Crystal & Symmetry & Case & Functional & Result & experimental value \\
\hline
Sr$_{2}$Ni$_{6}$Sn & C2/m, #12 & +1% strain applied along the [100] axis & r²SCAN & lattice constant a 9.643 Å; b-axis lattice constant 5.576 Å; lattice constant c 5.839 Å; density 7.081 g/cc; average nearest-neighbor distance ⟨d$_{NN}$⟩ 2.521 Å; shortest Ni–X distance (X in the first shell) 2.344 Å & - \\
HfTaNbC$_{2}$ & Imm2, #44 & (001) in-plane biaxial strain of +2% & r²SCAN & lattice constant a 3.281 Å; b-axis lattice constant 4.440 Å; lattice constant c 9.714 Å; density 11.18 g/cc; average nearest-neighbor distance ⟨d$_{NN}$⟩ 2.206 Å; shortest Ta–X distance (X in the first shell) 2.177 Å & - \\
C14 Laves phase NbFe2 & P63/mmc & - & HSEsol & lattice constant a 4.904 Å; lattice constant c 7.987 Å & a = 4.838, c = 7.885 Å (C14 Laves, powder XRD) \\
InGaBAs$_{3}$ & Imm2, #44 & Ge incorporated on the As sublattice (GeAs) (next to 2 B), 1-in-15 replacement & r²SCAN & lattice constant a 3.790 Å; b-axis lattice constant 3.854 Å; lattice constant c 17.36 Å; mean dopant-site bond length (CN = 2) 2.181 Å; ΔV$_{atom}$/V$_{atom}$ -0.265 % & - \\
NiCu$_{5}$Al$_{4}$ & P3m1, #156 & Si incorporated on the Al sublattice (SiAl) (site 1 of 4), 25% Si doping & PBEsol & lattice constant a 2.649 Å; lattice constant c 20.92 Å; mean dopant-site bond length (CN = 12) 2.650 Å; ΔV$_{atom}$/V$_{atom}$ -1.709 % & - \\
Bi$_{4}$O$_{3}$(BO$_{3}$)$_{2}$ & P2$_{1}$/c, #14 & - & BLYP & lattice constant a 11.448 Å; b-axis lattice constant 6.835 Å; lattice constant c 11.380 Å; β 89.78 deg & - \\
In$_{4}$NPAs$_{2}$ & Pm, #6 & Zn incorporated on the In sublattice (ZnIn) (site 1 of 4), 1-in-16 replacement & r²SCAN & lattice constant a 6.670 Å; b-axis lattice constant 4.000 Å; lattice constant c 7.083 Å; average distance from the impurity site to its closest neighbour 1.998 Å; ΔV$_{atom}$/V$_{atom}$ -1.866 % & - \\
HfTaGa & P4/nmm, #129 & - & r²SCAN & lattice constant a 3.865 Å; lattice constant c 7.442 Å; density 12.82 g/cc; average nearest-neighbor distance ⟨d$_{NN}$⟩ 2.774 Å; average nearest-neighbor distance around Hf (CN = 9) 3.007 Å & - \\
L12 CrPt3 & Pm-3m & Co substituting for Cr, 1 in 8 & r²SCAN & lattice constant a 3.892 Å; mean dopant-site bond length (CN = 12) 2.752 Å; ΔV$_{atom}$/V$_{atom}$ -0.138 % & - \\
V$_{2}$Cr$_{2}$GaSe$_{8}$ & Imm2, #44 & - & r²SCAN & lattice constant a 7.309 Å; b-axis lattice constant 7.368 Å; lattice constant c 10.36 Å & - \\
Cu$_{6}$Ge & R$\bar{3}$m, #166 & pressure: 6 GPa & r²SCAN & lattice constant a 4.029 Å; lattice constant c 17.31 Å; density 9.292 g/cc; average nearest-neighbor distance ⟨d$_{NN}$⟩ 2.442 Å; shortest Ge–X distance (X in the first shell) 2.470 Å; longest Ge bond length in the first coordination shell 2.477 Å & - \\
β-MgAgSb & P4/nmm & - & r²SCAN & lattice constant a 4.392 Å; lattice constant c 6.901 Å; density 6.334 g/cc; average nearest-neighbor distance ⟨d$_{NN}$⟩ 2.892 Å & - \\
YBrClI & P-1 & +1% uniaxial strain along [010] & r2SCAN+D3(BJ) & lattice constant a 7.802 Å; b-axis lattice constant 8.036 Å; lattice constant c 7.974 Å; density 4.511 g/cc; average nearest-neighbor distance ⟨d$_{NN}$⟩ 2.864 Å; shortest Cl–X distance (X in the first shell) 2.715 Å & - \\
C$_{4}$H$_{6}$As$_{10}$ & P2$_{1}$/c, #14 & pressure: 0.5 GPa & r2SCAN+D3(BJ) & lattice constant a 3.976 Å; b-axis lattice constant 15.40 Å; lattice constant c 10.90 Å; density 4.001 g/cc; average nearest-neighbor distance ⟨d$_{NN}$⟩ 1.688 Å; shortest As–X distance (X in the first shell) 1.509 Å & - \\
ZnB₁₂O₁₄(OH)₁₀ & P2₁/c, monoclinic & - & MS2 & lattice constant a 11.610 Å; b-axis lattice constant 8.595 Å; lattice constant c 8.673 Å; β 102.24 deg & - \\
HfSn$_{4}$Se$_{10}$ & C2/m, #12 & Sb incorporated on the Se sublattice (SbSe) (site 4 of 5), 1-in-20 replacement & r2SCAN+D3(BJ) & lattice constant a 14.03 Å; b-axis lattice constant 3.821 Å; lattice constant c 14.88 Å; ΔV$_{atom}$/V$_{atom}$ 1.028 % & - \\